{"formula": "ScInAlN3", "sg": "P3m1", "xc": "DFT (PBEsol)", "hole mass (harmonic mean over directions) [m_e]": 0.684, "shear modulus (Hill average) [GPa]": 127.2, "Young's modulus (Hill average) [GPa]": 318.4, "elastic constant C11 [GPa]": 405.1, "elastic constant C12 [GPa]": 134.3}
{"formula": "rhombohedral NaLiNb2O6", "sg": "R3", "xc": "r2SCAN meta-GGA", "hole mass (harmonic mean over directions) [m_e]": 2.782}
{"formula": "Cs2AgSbCl6 double perovskite", "sg": "Fm-3m", "case": "at 4 GPa", "xc": "PW91", "hole mass (harmonic mean over directions) [m_e]": 0.339}
{"formula": "rhombohedral MgZnSe2", "sg": "R-3m", "xc": "DFT (PBE)", "remark": "doubtful", "hole mass (harmonic mean over directions) [m_e]": 0.546}